- cesium thallium chloride (Cs2TlCl5) [No. 107]: DFT (PBEsol) cell volume 567.1 Å³, number of atoms in the cell 16, volume per atom 35.44 Å³
- Sc3BiO4Se2 [No. 38]: DFT (PBEsol) cell volume (Z = 2) 309.9 Å³
- fcc Ir [Fm-3m]: GFN1-xTB (tight binding) cell volume (4 atoms) 60.96 Å³
- B2 CoAl [Pm-3m]: PET-OMat-S (machine-learned potential) cell volume (Z = 1) 23.18 Å³
- Ir-Cu compound Ir3Cu [No. 12]: r2SCAN meta-GGA cell volume 109.4 Å³, number of formula units Z 2
- scandium technetium boride (ScTcB4) [No. 65]: r2SCAN meta-GGA cell volume (24 atoms) 229.4 Å³
- Sr-Co-Ga compound SrCo2Ga5 [No. 71]: r2SCAN meta-GGA cell volume (16 atoms) 277.6 Å³
- Ca2FeCo3Si4 [C222]: DFT-LDA cell volume 285.1 Å³, number of atoms in the cell 20, volume per atom 14.25 Å³
- ZrSnS4 [P2/m]: PBE+D3(BJ) cell volume (6 atoms) 133.0 Å³
- Ni-Pt-Al compound Ni2Pt2Al [No. 12]: EAM (force field) cell volume (10 atoms) 132.4 Å³, volume per atom 13.24 Å³
- TlLaSe2 [R-3m]: r2SCAN meta-GGA cell volume (hexagonal axes, Z = 3) 388.6 Å³
- AlGa4PAs4 [Cm]: GFN1-xTB (tight binding) cell volume 463.7 Å³, number of formula units Z 2
- CuAu-ordered Ga2AsP [No. 115]: PET-MAD-S 1.6 (machine-learned potential) cell volume 86.01 Å³, number of formula units Z 1, volume per atom 21.50 Å³
- U-Nb compound U2Nb [No. 191]: rMS-RPBEl cell volume (3 atoms) 55.40 Å³
- Mg3ZnSeTe3 [No. 8]: PET-OMAD-S (machine-learned potential) cell volume (16 atoms) 482.2 Å³, volume per atom 30.14 Å³
- indium gallium aluminum oxide (InGa2AlO6) [No. 146]: DFT (PBE) cell volume (hexagonal axes, 30 atoms) 313.0 Å³, volume per atom 10.43 Å³
- In3AlN4 [R3m]: MACE-MPA-0 (machine-learned potential) cell volume (hexagonal axes) 352.2 Å³, number of formula units Z 3
- SnSiO4 [No. 65]: DFT (PBEsol) cell volume 119.3 Å³, number of atoms in the cell 12
- palladium cobalt silicide (PdCoSi2) [No. 59]: SevenNet-l3i5 (machine-learned potential) cell volume (8 atoms) 100.6 Å³
- Hf2ZnN [P63/mmc]: r2SCAN meta-GGA cell volume 124.0 Å³, number of atoms in the cell 8, volume per atom 15.50 Å³
- Sc3InN4 [R-3m]: CHGNet 0.3.0 (machine-learned potential) cell volume (hexagonal axes, 24 atoms) 285.1 Å³
- Pb2Ti4O9F2 [C2/m]: SevenNet-0 (machine-learned potential) cell volume 439.0 Å³, number of formula units Z 2
- 1T-PdSe2 [P-3m1]: DFT-LDA cell volume 56.33 Å³, number of formula units Z 1
- L12 lanthanum tristannide [No. 221]: HISS cell volume 109.4 Å³, number of formula units Z 1